Task: estimate the r²SCAN result for PtAuZn2 [Pmmm].
Answer: mean Bader atomic volume of platinum 18.6 Å^3, mean Bader atomic volume of gold 19.1 Å^3 and mean Bader atomic volume of zinc 10.8 Å^3

Task: estimate the r2SCAN+rVV10 result for RbPbIrH$_6$ [F$\bar{4}$3m, #216].
Answer: m$_e$* 0.56 mₑ

Task: estimate the r²SCAN result for Sc$_5$Mg$_2$Rh$_2$Pt [P4/mbm, #127].
Answer: mean Bader effective charge Q$_B$ of Sc 1.40 e, mean Bader effective charge Q$_B$ of Mg 0.64 e, mean Bader effective charge Q$_B$ of Rh -2.88 e and mean Bader effective charge Q$_B$ of Pt -2.53 e

Q: What does r²SCAN give for ZrPdAl [Cmcm, #63]?
A: The mean Bader effective charge Q$_B$ of Zr is 1.56 e, the mean Bader effective charge Q$_B$ of Pd is -2.38 e and the mean Bader effective charge Q$_B$ of Al is 0.82 e.